DFT results

Q: What does DFT (PBEsol) give for CdPbSe2 (No. 156) (at 4 GPa)?
A: The electron band mass is 0.69 mₑ.